Simulation summary

DFT-r2SCAN run on La3Pd2Cu4 (C2/m) finished: field gradient Vzz (Pd) = 8.74 ×10²¹ V/m², field gradient's asymmetry (Pd) = 0.52, quadrupole coupling size (Pd) = 139 MHz, highest NQR line (Pd) = 39.9 MHz
DFT-r2SCAN run on BaCs2P2O6 (R-3m) finished: bulk over shear modulus = 2.78, longitudinal sound speed = 4.36 km/s, transverse sound speed = 2.15 km/s, mean sound speed = 2.42 km/s, Debye temperature = 269 K, minimum lattice thermal conductivity = 0.67 W/(m K)
DFT-r2SCAN run on PtIrZr4 (P4/mcc) finished: mean Bader basin volume (Zr) = 17.8 Å³, mean Bader basin volume (Ir) = 25.2 Å³, mean Bader basin volume (Pt) = 25.1 Å³
r²SCAN+U run on VLi2F4 (Imma) finished: mean field temperature = 301 K, Curie Weiss temperature = -308 K, magnon bandwidth = 51 meV, fastest magnon speed = 23 km/s, slowest magnon speed = 1.1 km/s
DFT-HSE06 run on AlRhTiMg (F-43m) finished: computed least direct gap = 1.84 eV, computed band gap with spin-orbit coupling = 1.09 eV
DFT-HSE06 run on V2ZrCaO8 (I-4m2), v_{O} center, site 8i at 0.32 0 0.06 (remark: further charges may be stable) finished: transition level above valence band (+2/+1) = 2.73 eV, transition level below conduction band (+2/+1) = 1.25 eV
r²SCAN+rVV10 run on Ti2WSiC4 (P3m1), Mo_{W} center, 1 in 4 finished: density of states within about 0.4 eV of the Fermi level = 0.323 states/eV per atom
DFT-r2SCAN run on In2Ti2O7 (C2/m) finished: hole mass (at 18° from a) = 1.7 m_e, hole mass (along b) = 3.0 m_e, hole mass (at 18° from the normal to the ab plane) = 3.5 m_e
r²SCAN+SOC run on Al2Pt2CoFeTi2 (P-4m2) finished: magnetic anisotropy constant = 0.94 MJ/m³, magnetic anisotropy energy = 0.33 meV per magnetic atom
r²SCAN+rVV10 shifted to the HSE06 gap run on KPbBr3 (Cmcm) finished: refractive index at 589 nm (along a) = 2.10, refractive index at 589 nm (along b) = 2.08, refractive index at 589 nm (along c) = 2.12
DFT-HSE06 run on amorphous Hf–O (33.3 at.% Hf and 66.7 at.% O), Bi_{Hf} center (remark: this method failed its lab check; a learned potential made the glass) finished: standard deviation over sites of the transition level above valence band (+1/0) = 0.17 eV, standard deviation over sites of the transition level above valence band (0/-1) = 0.13 eV, standard deviation over sites of the transition level above valence band (-1/-2) = 0.36 eV, standard deviation over sites of the transition level above valence band (+1/-1) = 0.14 eV
M11 run on PtS (P42/mmc), -4.5% biaxial strain in the (100) plane, other dimensions held finished: computed smallest direct gap = 6.461 eV; vs experiment: unstrained PtS (P42/mmc): optical gap 0.8 eV (300 K, direct)
DFT-r2SCAN run on sodium aurate (Cmcm), at 300 K finished: cubic forces at classical thermal displacements percent of harmonic = 15, four phonon percent of heat carrying phonons scattering = 20, tunnelling percent of conductivity = 5
r²SCAN+rVV10 run on SnSb4Te7 (P-3m1) finished: electrons per atom (filled shells, Te 5s) = 1.9, band centre from the valence band top (filled shells, Te 5s) = -11.47 eV, electrons per atom (filled shells, Te 5p) = 4.3, band centre from the valence band top (filled shells, Te 5p) = -2.97 eV
r²SCAN+rVV10 run on ruthenium diantimonide (010) (Pnnm)/BaAu2P4(011) (Fddd) stack finished: work of separation = 1.39 J/m², shortest distance across = 2.37 Å, interface dipole = 0.18 eV
r²SCAN+U run on Ba2MnP2O8 (P2_1/c) finished: highest phonon frequency = 1159 cm-1, mean phonon frequency = 418 cm-1, Debye temperature of the mean phonon frequency = 802 K, widest phonon gap = 332 cm-1, zero point energy = 77.8 meV/atom, isochoric specific heat at 298 K = 0.442 J/(g K)
the study of a defect (r²SCAN, against HSE06's band edges) run on Bi2TeO6 (Cmce), Be on Bi's site finished: defect's formation energy in mid-gap, under the growth that favours it = 2.79 eV
r²SCAN+rVV10 run on C9H12N2O3 (P-1) finished: elastic constant (C44) = 9.8 GPa, elastic constant (C55) = 7.9 GPa, elastic constant (C66) = 5.3 GPa, elastic constant (C14) = 1.0 GPa, elastic constant (C15) = 2.2 GPa, elastic constant (C16) = 0.5 GPa
DFT-r2SCAN run on Tb2SrS4 (Pnma), at 600 K finished: lattice thermal conductivity within one 100 nm grain (a) = 0.58 W/(m K), lattice thermal conductivity within one 100 nm grain (b) = 1.4 W/(m K), lattice thermal conductivity within one 100 nm grain (c) = 0.80 W/(m K)
PET-OMat-S (machine-learned potential) run on SnMn2CuO6 (R3) finished: elastic constant C11 = 230.1 GPa, elastic constant C12 = 147.4 GPa, elastic constant C13 = 101.0 GPa, elastic constant C33 = 198.0 GPa, elastic constant C44 = -9.95 GPa
DFT-r2SCAN run on Al4CoLa (Pmma), (100) surface plane, top layer a half layer of Al, then Al and Al finished: work function = 4.36 eV
r²SCAN+U and HSE06 run on VMn2SbO6 (P2_1/c) finished: electronic permittivity = 4.48, ionic permittivity = 19.0, refractive index = 2.12, birefringence = 0.047, reflectance below the gap = 0.128, electronic polarisability = 13.9 Å³ per formula unit
r²SCAN with HSE06 band edges run on T2-Al2MgC2, vanadium substituting for Mg finished: transition level above valence band (+2/+1) = 0.12 eV, transition level below conduction band (+2/+1) = 2.38 eV, transition level above valence band (+1/0) = 0.65 eV, transition level below conduction band (+1/0) = 1.84 eV
DFT-HSE06 run on Cd4ZnSe5 (I-4), -3.6% biaxial strain in the (001) plane, other dimensions held finished: computed band gap = 1.78 eV
DFT-r2SCAN run on Mg2HfPt (F-43m) finished: bulk over shear modulus = 1.93, longitudinal sound speed = 4.45 km/s, transverse sound speed = 2.46 km/s, mean sound speed = 2.74 km/s, Debye temperature = 313 K, minimum lattice thermal conductivity = 0.77 W/(m K)
DFT-r2SCAN run on Bi2VZr3Sc3 (P-62m) finished: volume = 22.8 Å³ per atom
r²SCAN with HSE06 band edges run on zinc-blende indium nitride, N_{i} center, in equilibrium with the phases into which the crystal would decompose (remark: further charges may be stable) finished: formation energy with Fermi level in mid gap = 2.22 eV
DFT (LDA) run on Ba2Cu (I4/mmm) (remark: doubtful: it includes the strain energy of another functional's geometry) finished: formation energy = 0.08 eV per atom
r²SCAN+rVV10 run on Bi3PdCa (Amm2) finished: states at the Fermi level = 0.41 per eV per atom
DFT-PBEsol run on Cu5Mn (Amm2) (remark: not the ground state) finished: volume = 11.6 Å³ per atom
DFT-r2SCAN run on double perovskite NbScBa2O6, at 300 K finished: cubic forces at classical thermal displacements percent of harmonic = 14, four phonon percent of heat carrying phonons scattering = 8, tunnelling percent of conductivity = 7
BLYP run on HfAgCuRb2Te4 (C222) finished: computed smallest direct gap = 1.728 eV